Computed values

According to DFT-LDA, the (100) surface of GaAlN2 [Pca21] (5.4 Å film) has an E_vac − E_CBM of 3.7 eV.
According to AM05, the (100) surface of In5P4As [I-4] (9.3 Å film) has an E_vac − E_CBM of 3.3 eV.
At the r2SCAN meta-GGA level, the (001) surface of Sr2BN2F [Pnma] (ending in Sr over N, from the bulk band edges) shows an E_vac − E_CBM of 1.4 eV.
At the r2SCAN meta-GGA level, the (110) surface of Ba3Ga10GeO20 [C2/m] (ending in O over BaGa2O2, from the bulk band edges) shows an E_vac − E_CBM of 2.6 eV.
According to HSE06 hybrid DFT, a (001)-oriented surface of monoclinic Gd(SO4)(OH) [P21/c] (O-terminated, with H, 2 O and S beneath, from the bulk band edges) has an E_vac − E_CBM of 1.7 eV.
At the HSE06 hybrid DFT level, a (10-14)-oriented surface of rhombohedral AgMgF3 [R-3c] (F-terminated, with AgMgF beneath, from the bulk band edges) shows an E_vac − E_CBM of 3.8 eV.
According to r2SCAN meta-GGA, the (11-20) surface of delafossite AgScO2 [R-3m] (ending in AgScO2 over AgScO2, from the bulk band edges) has an E_vac − E_CBM of 2.4 eV.
At the HSE06 hybrid DFT level, a (110)-oriented surface of monoclinic SrAlNbO5 [C2/c] (Al-terminated, with O beneath, from the bulk band edges) shows an E_vac − E_CBM of 4.8 eV.